First-principles data

With r²SCANh, we obtain for CeB4 (cerium boride) (P4/mbm) a net magnetic moment of 0.89 μB per formula unit.